formula & space group & case & theory & result \\
\hline
Cs2MgSnTe4 & I-42m & Ba substituting for Cs, 1 in 8 & DFT (PBEsol) & substitution energy E$_{sub}$ -0.85 eV \\
AlCo$_{2}$Mn & No. 225 & -1.5% isotropic strain within the (001) plane & PET-OMat-S (machine-learned potential) & average volume per atom 11.3 Å³/atom \\